{"compound": "NaAm3I8", "space_group": "R-3m", "method": "r2SCAN+rVV10", "μ_Am [μ_B]": 6.48}
{"compound": "KDyS2(10-14) on a rhombohedral GeTe(11-20) substrate", "method": "r2SCAN+rVV10", "work of separation [J m-2]": 0.44, "minimum distance across the interface d_min [Å]": 2.43, "interface dipole potential step ΔV [eV]": -0.90}
{"compound": "barium orthosilicate", "space_group": "P2_1/m", "method": "r²SCAN", "calculated bandgap [eV]": 5.2}
{"compound": "cubic Sc2O3", "space_group": "Ia-3", "system": "Zr on Sc's site, site 8a at 0 0 0", "method": "r2SCAN with HSE06 band edges", "no-phonon line energy for hole trapping by the defect in charge state 0 [eV]": 4.91, "reorganization energy for hole capture by the q = 0 defect [eV]": 0.89, "⟨ħω⟩ (h⁺ capture, initial q = 0) [meV]": 71, "lower-bound estimate of the Huang–Rhys parameter S for hole trapping in charge state 0": 12.6, "ΔEb (classical, nonradiative hole capture, q = 0) [eV]": 4.52, "photoluminescence peak energy for radiative recombination of a valence-band hole with the defect in charge state 0 [eV]": 4.02}
{"compound": "Si2Se", "system": "neutral Si vacancy (next to 4 Si) in a sheet, 24-atom cell", "method": "r²SCAN", "remark": "doubtful", "E_vac − E_CBM [eV]": 4.7}
{"compound": "Li4Ca3Si2N6", "space_group": "C2/m", "system": "(001) surface", "method": "r²SCAN", "remark": "may be polar", "γ_surf [J m-2]": 1.4}
{"compound": "AlBrH6O4", "space_group": "C2/c", "system": "S_Br, 1-in-4 replacement", "method": "SevenNet-0+D3(BJ) (machine-learned potential)", "substitutional energy [eV]": 2.5}
{"compound": "beta-silicon nitride", "system": "P_Si-O_i pair", "method": "HSE06", "remark": "the host may rearrange around P_Si–O_i(-3)", "(−1/−3) charge transition level above the VBM [eV]": 4.89, "(−1/−3) charge transition level below the CBM [eV]": 0.89}
{"compound": "NiSi2Y2", "space_group": "C2/m", "method": "r²SCAN", "C11 [GPa]": 176, "C12 [GPa]": 66.8, "C13 [GPa]": 49.4, "C22 [GPa]": 204, "C23 [GPa]": 64.1, "C33 [GPa]": 195}
{"compound": "Ag2GeHgSSe3", "space_group": "Cm", "method": "r2SCAN+rVV10", "electron DOS effective mass [m0]": 0.11, "electron effective density of states (Nc) at room temperature [per cm³]": 8.7e+17, "energy distance from the lowest conduction band to the next [eV]": 2.00, "hole mass [m0]": 0.54, "density-of-states mass md* for holes [m0]": 0.89, "effective density of states in the valence band at room temperature [per cm³]": 2.1e+19}
{"compound": "Ge2LaRh3", "space_group": "Imma", "method": "r²SCAN", "La 5d PDOS at EF (states/eV/La atom)": 0.22, "La 4f PDOS at EF (states/eV/La atom)": 0.021, "Rh 4d PDOS at EF (states/eV/Rh atom)": 0.12, "Ge 4s PDOS at EF (states/eV/Ge atom)": 0.014, "Ge 4p PDOS at EF (states/eV/Ge atom)": 0.099}
{"compound": "y-yttrium disilicate", "system": "holes", "method": "HSE06+SOC", "thermopower at 900 K for a doping level of 1e+18 cm⁻³ [uV/K]": 806, "thermopower at 900 K for a doping level of 1e+19 cm⁻³ [uV/K]": 608, "thermopower at 900 K for a doping level of 1e+20 cm⁻³ [uV/K]": 410, "thermopower at 900 K for a doping level of 1e+21 cm⁻³ [uV/K]": 217}